Computed values

tetragonal magnesium boron nitride in P4/mmm, shear strain of +2.4% between the [110] and [001] directions by OFR2 => strain-induced change in total energy 0.403 meV atom⁻¹, shear stress 0.568 GPa